Computed values

With DD-RSH-CAM, we obtain for ScGaAl2N4 [Pmm2] a calculated band gap of 4.52 eV.
With HSE06, we obtain for KInSi₂O₆ [C2/c, #15] a calculated band gap of 5.49 eV.
With AK13, we obtain for Li6PN [P-6m2] (1 + 1 superlattice) a calculated band gap of 1.67 eV.
With rev-vdW-DF2, we obtain for Ba₂CoAuN [P4/mmm, #123] (at 3 gigapascals) a calculated band gap of 0.00 eV.
Calculations on Li4MnHfO6 [C2] with r²SCAN+U yield a calculated band gap of 2.86 eV.
With HSE06@PBE, we obtain for ordered In₀.₂₅Al₀.₇₅N [Pm, #6] ((001) biaxial strain, ε = +3%) a calculated band gap of 3.15 eV.
Measurements on ZnTe (F-43m) find a band gap of 2.2 eV (sphalerite). Calculations on ZnTe [F-43m] with HSE06 yield a calculated band gap of 2.25 eV.
With B3LYP, we obtain for barium zincate [P3₁21, #152] a calculated band gap of 4.17 eV.
With HSE06, we obtain for Ba₂CoO₄ [Pnma, #62] a calculated band gap of 3.19 eV.
With HSE06, we obtain for MnFe₃Co₃Pt [P4mm, #99] ((001) biaxial strain, ε = -2%) (remark: not the ground state) a calculated band gap of 0.00 eV.
Calculations on Ca16Si3Sb2Te7 [P1] with r²SCAN yield a calculated band gap of 1.33 eV.
With HSE06, we obtain for Bi4MnFe3O12 [P1] a calculated band gap of 2.64 eV.
With CAM-B3LYP, we obtain for Sr₃SnS [Pm3̄m, #221] a calculated band gap of 2.64 eV.
Calculations on fluckite CaMn(HAsO₄)₂·2H₂O with HSE06 yield a calculated band gap of 4.15 eV.
Calculations on SrZnOSe [P6₃mc, #186] with r²SCAN+rVV10 yield a calculated band gap of 2.65 eV.
With r²SCAN+rVV10, we obtain for ordered K₀.₅Na₀.₅I [R3̄m, #166] a calculated band gap of 4.46 eV.